Computed values

ferroelectric CDA (CsH2AsO4) by r2SCAN => isochoric heat capacity (50 K) 43.2 J/(mol K), isochoric heat capacity (100 K) 69.6 J/(mol K), isochoric heat capacity (200 K) 100.8 J/(mol K), isochoric heat capacity (298 K) 121.6 J/(mol K), isochoric heat capacity (600 K) 157.6 J/(mol K), isochoric heat capacity (1000 K) 177.6 J/(mol K)
Pb4Cu(SO4)2(OH)6 [P-1] by r2SCAN => isochoric heat capacity (50 K) 130 J/(mol K), isochoric heat capacity (100 K) 227 J/(mol K), isochoric heat capacity (200 K) 354 J/(mol K), isochoric heat capacity (298 K) 435 J/(mol K), isochoric heat capacity (600 K) 554 J/(mol K), isochoric heat capacity (1000 K) 602 J/(mol K)
CsHIF$_7$ [P$\bar{1}$, No. 2] by r2SCAN => isochoric heat capacity (50 K) 77 J/(mol K), isochoric heat capacity (100 K) 123 J/(mol K), isochoric heat capacity (200 K) 173 J/(mol K), isochoric heat capacity (298 K) 197 J/(mol K), isochoric heat capacity (600 K) 226 J/(mol K), isochoric heat capacity (1000 K) 238 J/(mol K)
La$_2$MgSiO$_6$ [R$\bar{3}$, No. 148] by r2SCAN => isochoric heat capacity (50 K) 27 J/(mol K), isochoric heat capacity (100 K) 72 J/(mol K), isochoric heat capacity (200 K) 143 J/(mol K), isochoric heat capacity (298 K) 185 J/(mol K), isochoric heat capacity (600 K) 229 J/(mol K), isochoric heat capacity (1000 K) 242 J/(mol K)
Mn$_2$CoSn [Imm2, No. 44] by r2SCAN => isochoric heat capacity (50 K) 27.2 J/(mol K), isochoric heat capacity (100 K) 64.8 J/(mol K), isochoric heat capacity (200 K) 88.4 J/(mol K), isochoric heat capacity (298 K) 94.4 J/(mol K), isochoric heat capacity (600 K) 98.4 J/(mol K), isochoric heat capacity (1000 K) 99.2 J/(mol K)
CaInF$_5$ [C2/c, No. 15] by r2SCAN => isochoric heat capacity (50 K) 39.9 J/(mol K), isochoric heat capacity (100 K) 86.1 J/(mol K), isochoric heat capacity (200 K) 131.6 J/(mol K), isochoric heat capacity (298 K) 151.2 J/(mol K), isochoric heat capacity (600 K) 168.0 J/(mol K), isochoric heat capacity (1000 K) 172.2 J/(mol K)
Ag$_3$MnF$_7$ [Cm, No. 8] by r2SCAN+U => isochoric heat capacity (50 K) 79 J/(mol K), isochoric heat capacity (100 K) 152 J/(mol K), isochoric heat capacity (200 K) 220 J/(mol K), isochoric heat capacity (298 K) 245 J/(mol K), isochoric heat capacity (600 K) 266 J/(mol K), isochoric heat capacity (1000 K) 272 J/(mol K)
CuFeF6 [R-3] by r2SCAN+U => isochoric heat capacity (50 K) 22.4 J/(mol K), isochoric heat capacity (100 K) 72.0 J/(mol K), isochoric heat capacity (200 K) 136.0 J/(mol K), isochoric heat capacity (298 K) 164.0 J/(mol K), isochoric heat capacity (600 K) 189.6 J/(mol K), isochoric heat capacity (1000 K) 196.0 J/(mol K)
La(SH)$_3$ [P6$_3$/m, No. 176] by r2SCAN => isochoric heat capacity (50 K) 30.8 J/(mol K), isochoric heat capacity (100 K) 71.4 J/(mol K), isochoric heat capacity (200 K) 112.7 J/(mol K), isochoric heat capacity (298 K) 129.5 J/(mol K), isochoric heat capacity (600 K) 145.6 J/(mol K), isochoric heat capacity (1000 K) 155.4 J/(mol K)
Sr$_{11}$Ir$_4$O$_{24}$ [I4$_1$/a, No. 88] by r2SCAN => isochoric heat capacity (50 K) 187 J/(mol K), isochoric heat capacity (100 K) 406 J/(mol K), isochoric heat capacity (200 K) 667 J/(mol K), isochoric heat capacity (298 K) 796 J/(mol K), isochoric heat capacity (600 K) 920 J/(mol K), isochoric heat capacity (1000 K) 952 J/(mol K)
BaAl$_4$O$_7$ [C2/c, No. 15] by r2SCAN => isochoric heat capacity (50 K) 29 J/(mol K), isochoric heat capacity (100 K) 77 J/(mol K), isochoric heat capacity (200 K) 152 J/(mol K), isochoric heat capacity (298 K) 202 J/(mol K), isochoric heat capacity (600 K) 265 J/(mol K), isochoric heat capacity (1000 K) 286 J/(mol K)
Ca$_2$ZrTiGe$_2$O$_{10}$ [P$\bar{1}$, No. 2] by r2SCAN => isochoric heat capacity (50 K) 40 J/(mol K), isochoric heat capacity (100 K) 123 J/(mol K), isochoric heat capacity (200 K) 238 J/(mol K), isochoric heat capacity (298 K) 299 J/(mol K), isochoric heat capacity (600 K) 366 J/(mol K), isochoric heat capacity (1000 K) 387 J/(mol K)
La2O2(SeO4) [C2/c] by r2SCAN => isochoric heat capacity (50 K) 36.0 J/(mol K), isochoric heat capacity (100 K) 86.4 J/(mol K), isochoric heat capacity (200 K) 144.9 J/(mol K), isochoric heat capacity (298 K) 174.6 J/(mol K), isochoric heat capacity (600 K) 207.9 J/(mol K), isochoric heat capacity (1000 K) 217.8 J/(mol K)
potassium plumbate (K2PbO3) [P6$_3$/mcm, No. 193] by r2SCAN => isochoric heat capacity (50 K) 29.4 J/(mol K), isochoric heat capacity (100 K) 69.0 J/(mol K), isochoric heat capacity (200 K) 113.4 J/(mol K), isochoric heat capacity (298 K) 130.8 J/(mol K), isochoric heat capacity (600 K) 144.6 J/(mol K), isochoric heat capacity (1000 K) 147.6 J/(mol K)
wurtsalt ZnZrN$_2$ by r2SCAN => isochoric heat capacity (50 K) 13.6 J/(mol K), isochoric heat capacity (100 K) 34.0 J/(mol K), isochoric heat capacity (200 K) 62.4 J/(mol K), isochoric heat capacity (298 K) 77.6 J/(mol K), isochoric heat capacity (600 K) 93.2 J/(mol K), isochoric heat capacity (1000 K) 97.2 J/(mol K)
TlCuPO$_4$ [C2/c, No. 15] by r2SCAN => isochoric heat capacity (50 K) 37.8 J/(mol K), isochoric heat capacity (100 K) 65.8 J/(mol K), isochoric heat capacity (200 K) 102.2 J/(mol K), isochoric heat capacity (298 K) 124.6 J/(mol K), isochoric heat capacity (600 K) 155.4 J/(mol K), isochoric heat capacity (1000 K) 166.6 J/(mol K)
Heusler LuPd$_2$In by r2SCAN => isochoric heat capacity (50 K) 52.4 J/(mol K), isochoric heat capacity (100 K) 82.8 J/(mol K), isochoric heat capacity (200 K) 95.2 J/(mol K), isochoric heat capacity (298 K) 97.6 J/(mol K), isochoric heat capacity (600 K) 99.2 J/(mol K), isochoric heat capacity (1000 K) 99.6 J/(mol K)
C8H4CuN4NiS4 [P42/mmc] by r2SCAN+rVV10 => isochoric heat capacity (50 K) 57 J/(mol K), isochoric heat capacity (100 K) 117 J/(mol K), isochoric heat capacity (200 K) 207 J/(mol K), isochoric heat capacity (298 K) 275 J/(mol K), isochoric heat capacity (600 K) 403 J/(mol K), isochoric heat capacity (1000 K) 471 J/(mol K)
Rb$_2$Pt(IO$_3$)$_6$ [R$\bar{3}$, No. 148] by r2SCAN => isochoric heat capacity (50 K) 146 J/(mol K), isochoric heat capacity (100 K) 286 J/(mol K), isochoric heat capacity (200 K) 440 J/(mol K), isochoric heat capacity (298 K) 526 J/(mol K), isochoric heat capacity (600 K) 624 J/(mol K), isochoric heat capacity (1000 K) 653 J/(mol K)
Ge$_2$P$_2$S$_6$ [Pc, No. 7] by r2SCAN+rVV10 => isochoric heat capacity (50 K) 62 J/(mol K), isochoric heat capacity (100 K) 125 J/(mol K), isochoric heat capacity (200 K) 187 J/(mol K), isochoric heat capacity (298 K) 214 J/(mol K), isochoric heat capacity (600 K) 239 J/(mol K), isochoric heat capacity (1000 K) 246 J/(mol K)
rock-salt ZrC [Fm-3m] by r2SCAN => isochoric heat capacity (50 K) 3.0 J/(mol K), isochoric heat capacity (100 K) 13.2 J/(mol K), isochoric heat capacity (200 K) 29.0 J/(mol K), isochoric heat capacity (298 K) 37.6 J/(mol K), isochoric heat capacity (600 K) 46.2 J/(mol K), isochoric heat capacity (1000 K) 48.4 J/(mol K); vs measured: heat capacity 37.899 J/(mol K) (single crystal, 298.15 K)
barium metaniobate (BaNb2O6) [Pbam, No. 55] by r2SCAN => isochoric heat capacity (50 K) 33.3 J/(mol K), isochoric heat capacity (100 K) 78.3 J/(mol K), isochoric heat capacity (200 K) 142.2 J/(mol K), isochoric heat capacity (298 K) 174.6 J/(mol K), isochoric heat capacity (600 K) 208.8 J/(mol K), isochoric heat capacity (1000 K) 218.7 J/(mol K)
ZrGeSe3S [Cmc21] by r2SCAN+rVV10 => isochoric heat capacity (50 K) 42.6 J/(mol K), isochoric heat capacity (100 K) 91.8 J/(mol K), isochoric heat capacity (200 K) 128.4 J/(mol K), isochoric heat capacity (298 K) 139.2 J/(mol K), isochoric heat capacity (600 K) 147.0 J/(mol K), isochoric heat capacity (1000 K) 148.8 J/(mol K)
LiLaS$_2$ [P2$_1$/c, No. 14] by r2SCAN => isochoric heat capacity (50 K) 21.6 J/(mol K), isochoric heat capacity (100 K) 52.8 J/(mol K), isochoric heat capacity (200 K) 80.8 J/(mol K), isochoric heat capacity (298 K) 90.0 J/(mol K), isochoric heat capacity (600 K) 97.2 J/(mol K), isochoric heat capacity (1000 K) 98.8 J/(mol K)